Computed values

Crystal	Space group	Functional	Bulk modulus [GPa]
Mn₃B	I4̄	DFT (r2SCAN)	133